Calculated properties

r²SCAN predicts that MgHfPt2Sb2 [I-42d, No. 122] has an enthalpy of formation of -1.0 eV/atom.
HSE gives Ta2ZrWC3 [R3m, No. 160] (remark: doubtful: it includes the strain energy of another functional's geometry) an enthalpy of formation of -0.6 eV/atom.
LAK predicts that titanium oxybromide [Pmmn, No. 59] has an enthalpy of formation of -2.4 eV/atom.
r2SCAN+rVV10 predicts that Ca2RhB [R3m, No. 160] has an enthalpy of formation of -0.4 eV/atom.
r²SCAN predicts that CaPd3P [Aea2] has an enthalpy of formation of -0.9 eV/atom.
DFT-LDA gives CaFe2SiP [I4mm, No. 107] (remark: doubtful: it includes the strain energy of another functional's geometry) an enthalpy of formation of -0.9 eV/atom.
r2SCAN+rVV10 predicts that Ba2Ta4Se3S5 [Pm, No. 6] has an enthalpy of formation of -1.5 eV/atom.
r²SCAN gives Cu4InAl [C2/m, No. 12] an enthalpy of formation of -0.1 eV/atom.
r²SCAN predicts that Rb2KNpO5 [Immm, No. 71] has an enthalpy of formation of -2.4 eV/atom.
HSE06+D3(BJ) predicts that 2H-niobium ditelluride has an enthalpy of formation of -0.5 eV/atom.
RPA@r2SCAN predicts that Al2CF2 [R-3m, No. 166] has an enthalpy of formation of -1.9 eV/atom.
r²SCAN gives MgAgAu4Zn2 [R-3m, No. 166] an enthalpy of formation of -0.3 eV/atom.
r²SCAN predicts that La5Co6 [Cmmm, No. 65] has an enthalpy of formation of 0.0 eV/atom.
r²SCAN predicts that YScP [I4/mmm, No. 139] has an enthalpy of formation of -1.2 eV/atom.
r²SCAN predicts that TaNb3Cr4B8 [Cm, No. 8] has an enthalpy of formation of -0.5 eV/atom.
r2SCAN+rVV10 gives Ho2(CO3)(OH)4 [P2_1/c, No. 14] an enthalpy of formation of -2.3 eV/atom.